At the DFT (PBEsol) level, W7Ge [Pm-3] shows a ΔHf of 0.13 eV per atom.
At the r2SCAN+rVV10 level, C6H12CuN2O4 [P21/c] shows a ΔHf of -0.46 eV per atom.
At the r2SCAN meta-GGA level, CaC4O4 [I41/amd] shows a ΔHf of -1.23 eV per atom.
At the HSE06 hybrid DFT level, YAlOSe2 [P4/nmm] shows a ΔHf of -2.07 eV per atom.
At the r2SCAN meta-GGA level, Cs2TlCa2F7 [I4/mmm] shows a ΔHf of -3.40 eV per atom.
At the r2SCAN meta-GGA level, MgOsO4 [Pnc2] (remark: doubtful) shows a ΔHf of -1.70 eV per atom.
At the DFT (PBEsol) level, ScMnSe3 [Pnma] shows a ΔHf of -1.00 eV per atom.
At the r2SCAN meta-GGA level, Mo3Al2GeSi3 [C2] shows a ΔHf of -0.36 eV per atom.
At the r2SCAN+U level, AgNiCo3O8 [C2/m] shows a ΔHf of -0.84 eV per atom.
According to r2SCAN+rVV10, Ti3CrTe6 [R-3] has a ΔHf of -0.77 eV per atom.
According to r2SCAN meta-GGA, Sr3Cu2Ga3 [C2/m] has a ΔHf of -0.33 eV per atom.
At the DFT (PBEsol) level, BaSrLi2P2 [P-3m1] shows a ΔHf of -0.98 eV per atom.
According to DFT (PBEsol), TiCoPd2 [P4/mmm] has a ΔHf of -0.48 eV per atom.
At the DFT (PBEsol) level, CaFeCoC2 [I-4m2] shows a ΔHf of -0.20 eV per atom.
At the r2SCAN meta-GGA level, YNiIn [C2/m] shows a ΔHf of -0.54 eV per atom.
According to r2SCAN+rVV10, BaAg2Sb2 [I4/mmm] has a ΔHf of -0.55 eV per atom.
According to r2SCAN meta-GGA, TaRu2 [P-3m1] has a ΔHf of -0.20 eV per atom.
According to r2SCAN meta-GGA, MgRhCuAg [F-43m] has a ΔHf of -0.14 eV per atom.
According to r2SCAN meta-GGA, CaSnO3 [Cmcm] has a ΔHf of -2.47 eV per atom.
According to r2SCAN meta-GGA, Mn2Pt9Sn [P4/mmm] has a ΔHf of -0.46 eV per atom.
At the HSE06 hybrid DFT level, C5FeSe5 [C2/c] (remark: doubtful: it includes the strain energy of another functional's geometry) shows a ΔHf of 1.13 eV per atom.
At the r2SCAN meta-GGA level, BaZnSn4 [Cmcm] shows a ΔHf of -0.26 eV per atom.
According to r2SCAN+U, CaCu3O4 [Pm-3n] has a ΔHf of -1.45 eV per atom.
According to r2SCAN meta-GGA, CuTa2O6 [P21/c] has a ΔHf of -2.55 eV per atom.
According to DFT (PBEsol), YAuSe2 [R-3m] has a ΔHf of -1.06 eV per atom.
At the r2SCAN+SOC level, Ba2SrCaAg [P4/mmm] shows a ΔHf of -0.07 eV per atom.
At the r2SCAN meta-GGA level, La2Au3GaAl4 [P-4m2] shows a ΔHf of -0.80 eV per atom.
According to r2SCAN meta-GGA, FePd4Ag2 [R-3m] has a ΔHf of -0.06 eV per atom.
At the r2SCAN meta-GGA level, Sr3MoO6 [Cmc2_1] (spin polarization neglected) shows a ΔHf of -2.75 eV per atom.
At the r2SCAN meta-GGA level, ZnSb3O8 [Immm] shows a ΔHf of -1.50 eV per atom.
According to r2SCAN meta-GGA, Ba2MgZn [Fm-3m] has a ΔHf of -0.07 eV per atom.
According to DFT (PBEsol), Ti5Cu3 [P-4m2] has a ΔHf of -0.05 eV per atom.